DFT results

compound	symmetry	case	measured	theory	remark	result
Y11Pd4Zn9	Cmmm	-	-	r2SCAN	-	principal component of the electric field gradient at the palladium site 10.4 ×10²¹ V/m²; EFG asymmetry parameter η at the Pd site 0.10; absolute value of the nuclear quadrupole coupling constant of palladium 167 MHz; highest zero-field quadrupole resonance frequency of the Pd nuclei 49.9 MHz
Ag2Zr(SeO3)2F2	Cmce	Zr on Ag's site, site 8d at 0.22 0 0	-	r²SCAN with HSE06 band edges	further charges may be stable	zero-phonon line energy E_ZPL for capture of an electron by the defect with charge +2 2.32 eV; reorganization energy for electron capture by the q = +2 defect 1.12 eV; mean phonon energy E_ph for capture of an electron by the +2 charge state 58 meV; classical electron capture barrier for charge state +2 0.32 eV; vertical emission energy for radiative electron capture by the +2 state 1.19 eV; emission FWHM at 300 K for electron capture in charge state +2 0.67 eV
yttrium oxycarbonate	Cmcm, orthorhombic	-	-	r2SCAN	-	square root of the per-axis mean-square displacement (MSD) of Y at 0 K 0.035 Å; square root of the per-axis mean-square displacement (MSD) of C at 0 K 0.050 Å; square root of the per-axis mean-square displacement (MSD) of O at 0 K 0.058 Å
hexagonal sodium carbonate	-	-	Na2CO3 (C2/m): cohesive energy 2809.5 kJ/mol, or 4.8531 eV per atom (enthalpy of atomisation at 298.15 K), density 2.5 g/cm³ (298 K)	r2SCAN	-	ΔE_hull 27 meV per atom; cohesion energy 4.90 eV/atom; D_calc 2.44 g cm⁻³
MnFe2PtNi4	P4/mmm, tetragonal	-	-	PBEsol	-	longitudinal acoustic velocity (polycrystalline average) 5.503 km/s; shear sound speed (polycrystalline) 2.962 km/s; θ_D from the mean sound velocity 436.8 K
Ti3P-type Ta3Si	-	300 K	-	r2SCAN	-	frequency at 50% cumulative lattice thermal conductivity for 100 nm grains 83 cm-1; frequency at 90% cumulative lattice thermal conductivity for 100 nm grains 139 cm-1
YNiSb(110) on top of SrS(100)	-	-	-	r²SCAN+rVV10 with HSE06 band edges	-	valence band offset of YNiSb with respect to SrS 2.33 eV; conduction band offset of YNiSb with respect to SrS -0.69 eV
W2CrMo	P4/mmm, tetragonal	-	-	PBEsol	-	density of states N(E) averaged over approximately E_F ± 0.2 eV 0.560 states/eV per atom; average electron speed at the Fermi level 5.300 10⁵ m/s
Sr2Au4In3Sn	P-4m2, tetragonal	-	-	r2SCAN	-	Sn 5s orbital occupancy per atom 1.6; tin 5s band centre (filled states only, Fermi level at zero) -7.39 eV; Sn 5p orbital occupancy per atom 3.0; tin 5p band centre (filled states only, Fermi level at zero) -3.06 eV
BaCuSF	P4/nmm	-	-	r2SCAN	-	α_e 1.91; polaron binding energy E_pol (electron) 65 meV; m*_pol (electron) 0.73 m0; mean longitudinal optical phonon energy 33 meV
Ag2ZnSnCl6	R3, rhombohedral	-	-	r2SCAN	-	Sn 5p orbital occupancy per atom 1.3; Cl 3p orbital occupancy per atom 5.6; centroid of the occupied Cl 3p PDOS (E_VBM = 0) -2.87 eV
amorphous Si92Ca8 oxide	-	-	-	r²SCAN+rVV10	a learned potential made the glass	material density 2.38 g cm⁻³